{"formula": "yttrium cadmium scandium telluride (YCdScTe4)", "sg": "No. 74", "xc": "r2SCAN+rVV10", "total spin moment [μB per formula unit]": 0.00}
{"formula": "VFe5Co4 intermetallic", "sg": "No. 123", "xc": "r2SCAN meta-GGA", "remark": "doubtful; another spin order may be lower", "total spin moment [μB per formula unit]": 19.74}
{"formula": "copper magnesium fluoride (CuMgF5)", "sg": "No. 15", "xc": "r2SCAN meta-GGA", "total spin moment [μB per formula unit]": 0.00}
{"formula": "CdIn4P4Se", "sg": "No. 160", "xc": "r2SCAN meta-GGA", "total spin moment [μB per formula unit]": 0.00}
{"formula": "sodium tungsten oxide (Na3WO5)", "sg": "No. 14", "xc": "r2SCAN+U", "remark": "the magnetic order is undecided", "total spin moment [μB per formula unit]": 1.00}
{"formula": "LaAgO2", "sg": "R-3m", "xc": "r2SCAN meta-GGA", "total spin moment [μB per formula unit]": 0.00}
{"formula": "CsPb2Cl9", "sg": "P63/mmc", "xc": "r2SCAN+rVV10", "total spin moment [μB per formula unit]": 0.00}
{"formula": "copper titanium selenide (Cu13Ti5Se16)", "sg": "No. 42", "xc": "r2SCAN+rVV10", "remark": "the magnetic order is undecided", "total spin moment [μB per formula unit]": 1.00}